DFT results

Calculations on monoclinic Cu2SiS3 with r2SCAN+rVV10 yield a unit cell volume (Z = 4) of 413.3 Å³.

With DFT-PBE, we obtain for rhombohedral sodium tantalum oxide (NaTaO3) in #148 a unit cell volume (hexagonal axes) of 400.2 Å³, a number of formula units Z of 6 and a volume per atom of 13.34 Å³.